Formula, Space group, Method, Total magnetic moment per formula unit [μB]
FeCsO₂, "Ima2, #46", r2SCAN+U+rVV10, 0.00
PtCo₂Fe, "I-4m2, #119", BEEF-vdW, 6.49
In₂₃SnGeBi₂₃, "Pm, #6", r2SCAN+rVV10, 0.00
HfZnF₆, "Fm-3m, #225", r2SCAN+rVV10, 0.00